First-principles data

Task: estimate the r2SCAN meta-GGA result for InGa5Sn (P4/mmm, #123).
Answer: reflectance (450 nm) 88 %, reflectance (550 nm) 89 %, reflectance (633 nm) 88 % and reflectance (650 nm) 87 %

Task: estimate the r²SCAN+rVV10 result for C16H19NO2 (P21, #4).
Answer: energy of formation -0.12 eV per atom

Q: What does r2SCAN meta-GGA give for CaY2Ga6 (P6/mmm, #191)?
A: The states at the Fermi level is 0.37 per eV per atom.

Task: estimate the r²SCAN+U result for CaFe2O4 (I41/amd).
Answer: field gradient Vzz (O) -4.31 ×10²¹ V/m², field gradient's asymmetry (O) 0.11, quadrupole coupling size (O) 2.67 MHz and highest NQR line (O) 0.799 MHz

Task: estimate the r2SCAN meta-GGA result for Sc6Cu2Al (Immm, #71).
Answer: mean Bader charge (Sc) 1.10 e, mean Bader charge (Cu) -2.06 e and mean Bader charge (Al) -2.46 e

Q: What does r²SCAN+rVV10 give for MgHgCd2S4 (I-42m)?
A: The energy above hull is 29 meV/atom, the cohesive energy is 3.04 eV/atom, the density is 4.90 g/cm³ and the formation energy with spin-orbit coupling is -0.851 eV/atom.

Task: estimate the r2SCAN meta-GGA result for W5Sb4 (I4/m, #87).
Answer: states at Fermi level with spin-orbit coupling 0.57 per eV per atom

Task: estimate the r2SCAN meta-GGA result for the (100) surface of CoRhAs (Pnma) (ending in Rh over Co).
Answer: surface energy 1.49 J/m²

Task: estimate the r2SCAN meta-GGA result for Sr6Sc2Al4O15 (C2, #5) (at a temperature of 300 K).
Answer: lattice thermal conductivity within one 100 nm grain (a) 1.5 W/(m K), lattice thermal conductivity within one 100 nm grain (b) 1.9 W/(m K) and lattice thermal conductivity within one 100 nm grain (c) 1.7 W/(m K)

Task: estimate the r2SCAN meta-GGA result for Au6In (P4/mmm).
Answer: states at the Fermi level 0.31 per eV per atom

Task: estimate the r2SCAN meta-GGA result for ZnGeO3 ilmenite.
Answer: lattice thermal conductivity along a at 300 K by the Boltzmann equation in r2SCAN 10.66 W/(m K), lattice thermal conductivity along b at 300 K by the Boltzmann equation in r2SCAN 10.66 W/(m K), lattice thermal conductivity along c at 300 K by the Boltzmann equation in r2SCAN 7.15 W/(m K), free path beyond which half of the heat is carried at 300 K by the Boltzmann equation in r2SCAN 43.8 nm, mean lattice thermal conductivity with one isotope of each element at 300 K by the Boltzmann equation in r2SCAN 9.66 W/(m K) and share of the heat-carrying phonons' scattering that is by four-phonon collisions at 300 K by the Boltzmann equation in r2SCAN 10.4 %

Q: What does r2SCAN meta-GGA give for La2Ni3 (Immm, #71)?
A: The states at the Fermi level per eV per atom of its element (La 5d) is 0.56, the states at the Fermi level per eV per atom of its element (La 4f) is 0.064 and the states at the Fermi level per eV per atom of its element (Ni 3d) is 0.31.

Q: What does r2SCAN meta-GGA give for MnSn (P63/mmc)?
A: The shear modulus is 30.4 GPa, the Young's modulus is 79.2 GPa, the Poisson ratio is 0.30, the density is 6.94 g/cm³, the hydrostatic bulk modulus is 65.9 GPa and the universal anisotropy index is 3.2.

Q: What does DFT (PBEsol) give for MnFe3N4 (Pc, #7)?
A: The density of states within about 0.4 eV of the Fermi level is 0.732 states/eV per atom.

Q: What does r2SCAN meta-GGA give for Ta3Rh5 (Cmmm)?
A: The elastic constant (C44) is 135 GPa, the elastic constant (C55) is 119 GPa and the elastic constant (C66) is 108 GPa.

Q: What does r2SCAN meta-GGA give for Hf4C3 (R-3m, #166)?
A: The electrons per atom (filled shells, Hf 5d) is 2.8, the electrons per atom (filled shells, C 2p) is 3.4 and the band centre from the Fermi level (filled shells, C 2p) is -3.21 eV.